First-principles data

r2SCAN meta-GGA gives Sr2(CN2)F2 (P-3m1) (at 300 K) a third-order force as a percentage of the second-order force for classical thermal displacements of 18. r2SCAN+U predicts that AgNi(SO4)2 (P-1) (at 300 K) has a third-order force as a percentage of the second-order force for classical thermal displacements of 14.